BEEF-vdW predicts that NbCo3 [P6_3mc] has a ΔEf of -0.07 eV per atom. Measurements on NbCo3 (phase not stated) find a formation enthalpy of -14.1 kcal/mol (298 K).

r2SCAN+rVV10 predicts that K3NaSn3Se8 [P4/nbm] has a ΔEf of -0.92 eV per atom.

vdW-DF-cx gives FeGe(OH)6 [P1] a ΔEf of -1.17 eV per atom.

r2SCAN+rVV10 predicts that NaLiSn2N2 [Pmc2_1] has a ΔEf of -0.26 eV per atom.

DFT (r2SCAN) predicts that Sr3Pt3Ga2 [Pnma] has a ΔEf of -0.94 eV per atom.

DFT (PBEsol) predicts that Th4N2Sb2SO [C222] has a ΔEf of -1.79 eV per atom.

DFT (r2SCAN) gives TiAgSn [P6_3/mmc] a ΔEf of -0.08 eV per atom.

DFT (r2SCAN) predicts that Y2WN4 [Pnma] has a ΔEf of -1.50 eV per atom.

HSE06+D3(BJ) gives C10H10Cl6IN2P [C2/m] (remark: doubtful: it includes the strain energy of another functional's geometry) a ΔEf of -0.21 eV per atom.

DFT (r2SCAN) gives TiWO5 [Cm] a ΔEf of -2.65 eV per atom.

DFT (r2SCAN) predicts that CsKCAs2 [Cm] (3 + 3 superlattice) has a ΔEf of -0.14 eV per atom.

optB86b-vdW predicts that Ti3Nb3W2O16 [C2] has a ΔEf of -2.71 eV per atom.

DFT (r2SCAN) gives HfZrMo4 [F-43m] a ΔEf of -0.15 eV per atom.

DFT (r2SCAN) gives Cd2Ge2As3P [C2] a ΔEf of -0.15 eV per atom.

PET-OMat-S (machine-learned potential) gives ZnBiAsSe [R3m] a ΔEf of -0.25 eV per atom.

DFT (r2SCAN) predicts that Cr12AlGaGe2 [Fm-3] (remark: doubtful: the reference from which the result counts may be unsound) has a ΔEf of 0.10 eV per atom.